DFT (r2SCAN) predicts that SnAu7Cu5 (Imm2) has a ħω_p (intraband, unscreened) of 5.19 eV, a smallest eigenvalue of the unscreened plasma frequency tensor of 4.57 eV, a plasmonic FOM (−Re ε/Im ε) at 633 nm of 0.96, a solar absorptance of an opaque sample of 25 %, a daylight transmittance of a 10 nm film of 29 % and a width of the energy range where the principal components of Re ε differ in sign of 0.00 eV. DFT (r2SCAN) gives GaZn2La4 (R-3m) a ħω_p (intraband, unscreened) of 2.68 eV, a smallest eigenvalue of the unscreened plasma frequency tensor of 2.51 eV, a lowest plasmon energy of 11.74 eV, a plasmonic FOM (−Re ε/Im ε) at 633 nm of 0.31, a solar absorptance of an opaque sample of 38 % and a daylight transmittance of a 10 nm film of 24 %. DFT (r2SCAN) gives CaPd9In2 (P4/mmm) a ħω_p (intraband, unscreened) of 3.86 eV, a smallest eigenvalue of the unscreened plasma frequency tensor of 3.51 eV, a plasmonic FOM (−Re ε/Im ε) at 633 nm of 0.17, a solar absorptance of an opaque sample of 38 %, a daylight transmittance of a 10 nm film of 22 % and a width of the energy range where the principal components of Re ε differ in sign of 0.00 eV. r²SCAN+rVV10 predicts that ZnSr (P6_3/mmc) has a ħω_p (intraband, unscreened) of 3.44 eV, a smallest eigenvalue of the unscreened plasma frequency tensor of 3.20 eV, a lowest plasmon energy of 4.75 eV, a width of the transparency window above the plasmon of 0.00 eV, a plasmonic FOM (−Re ε/Im ε) at 633 nm of 1.4 and a solar absorptance of an opaque sample of 31 %. r²SCAN+rVV10 gives La5PTe5 (C2/m) a ħω_p (intraband, unscreened) of 2.93 eV, a smallest eigenvalue of the unscreened plasma frequency tensor of 2.57 eV, a lowest plasmon energy of 1.16 eV, a width of the transparency window above the plasmon of 0.67 eV, a solar absorptance of an opaque sample of 71 % and a daylight transmittance of a 10 nm film of 64 %. DFT (r2SCAN) gives Ag2F5 (C2/c) a ħω_p (intraband, unscreened) of 1.90 eV, a smallest eigenvalue of the unscreened plasma frequency tensor of 1.01 eV, a lowest plasmon energy of 3.43 eV, a width of the transparency window above the plasmon of 0.00 eV, a plasmonic FOM (−Re ε/Im ε) at 633 nm of 0.20 and a solar absorptance of an opaque sample of 60 %. DFT (r2SCAN) gives PtMoZrHf (P4mm) a ħω_p (intraband, unscreened) of 4.72 eV, a smallest eigenvalue of the unscreened plasma frequency tensor of 4.21 eV, a lowest plasmon energy of 13.51 eV, a solar absorptance of an opaque sample of 40 %, a daylight transmittance of a 10 nm film of 18 % and a width of the energy range where the principal components of Re ε differ in sign of 0.00 eV. DFT (r2SCAN) predicts that Ni9Ti2Y (P4/mmm) has a ħω_p (intraband, unscreened) of 2.99 eV, a lowest plasmon energy of 14.52 eV, a solar absorptance of an opaque sample of 39 %, a daylight transmittance of a 10 nm film of 10 %, a width of the energy range where the principal components of Re ε differ in sign of 0.00 eV and an average imaginary part of the interband relative permittivity (800–2500 nm) of 26. r²SCAN+rVV10 predicts that Hf4SrSe8 (R-3m) has a ħω_p (intraband, unscreened) of 3.02 eV, a smallest eigenvalue of the unscreened plasma frequency tensor of 0.98 eV, a lowest plasmon energy of 1.34 eV, a width of the transparency window above the plasmon of 0.68 eV, a solar absorptance of an opaque sample of 66 % and a daylight transmittance of a 10 nm film of 55 %. DFT (r2SCAN) predicts that SnAu6Ag (Amm2) has a ħω_p (intraband, unscreened) of 6.88 eV, a smallest eigenvalue of the unscreened plasma frequency tensor of 6.64 eV, a plasmonic FOM (−Re ε/Im ε) at 633 nm of 1.6, a solar absorptance of an opaque sample of 23 %, a daylight transmittance of a 10 nm film of 37 % and a width of the energy range where the principal components of Re ε differ in sign of 0.00 eV. DFT (r2SCAN) predicts that Tl2Ca2N (P-3m1) has a ħω_p (intraband, unscreened) of 3.48 eV, a smallest eigenvalue of the unscreened plasma frequency tensor of 0.32 eV, a lowest plasmon energy of 10.69 eV, a solar absorptance of an opaque sample of 42 % and a width of the energy range where the principal components of Re ε differ in sign of 0.38 eV. r²SCAN+rVV10 gives RhLa3Te2 (I4/mmm) a ħω_p (intraband, unscreened) of 2.90 eV, a smallest eigenvalue of the unscreened plasma frequency tensor of 1.45 eV, a lowest plasmon energy of 1.26 eV, a width of the transparency window above the plasmon of 0.00 eV, a solar absorptance of an opaque sample of 66 % and a daylight transmittance of a 10 nm film of 57 %.